HfZrO4 in Pc, #7, Sb_{i} migration, ordered ferroelectric, q=-1
functional: r2SCAN
remark: In r2SCAN a form with the displaced host atom further from the guest, or the host further rearranged, lies up to 0.4 eV below the lowest compact form
migration energy along [0 0 1]: 1.13 eV
upper bound on the migration barrier in the (0 1 0) plane: 1.36 eV
upper bound on the 3D migration barrier: 2.75 eV

GaAs, vacancy-assisted diffusion of substitutional Si on Ga sites, q=-2
functional: r2SCAN
energy barrier for three-dimensional migration: 2.47 eV
energy of the highest saddle point for an impurity jump: 2.47 eV

InGaZnO4 in P2/m, Ag migration by the interstitial mechanism, ordered crystalline, charge +2, unpaired electrons: 1
functional: r2SCAN
remark: In r2SCAN a form with the displaced host atom further from the guest, or the host further rearranged, lies up to 0.2 eV below the lowest compact form
migration energy along [0 1 0]: 0.73 eV
upper bound on the migration barrier in the (0 0 1) plane: 0.91 eV

ZnTe, B_{i} migration, q=-1
functional: RPA+ on HSE06's orbitals
remark: this method missed its lab check
migration barrier in all three dimensions: 0.75 eV

TiO2, vacancy-assisted diffusion of substitutional Cl on O sites, anatase, q=+3
functional: r2SCAN
remark: The r2SCAN search in 96 sites also met a path whose top is at only about 1.5 eV; this method missed its lab check
migration barrier in all three dimensions: 1.84 eV

Si in Fd-3m, Na migration by the interstitial mechanism, diamond-cubic, charge +1
functional: HSE06
energy barrier for three-dimensional migration: 1.18 eV

ZnSe, Zr migration by the interstitial mechanism, zinc-blende, charge +1, unpaired electrons: 3
functional: HSE06
remark: The search reached its limit of time before it had tried every likely hop, so a lower path is likelier than usual; If the spin changes on the way, to 1 unpaired electrons, the barrier in r2SCAN could be as low as 0.78 eV; this method missed its lab check
migration barrier in all three dimensions: 1.71 eV

Ga2O3 in C2/m, #12, Au_{i} migration, β-phase, q=+1
functional: r2SCAN
migration energy along [0 1 0]: 0.70 eV
upper bound on the migration barrier in the (2 0 -1) plane: 2.18 eV
upper bound on the 3D migration barrier: 2.60 eV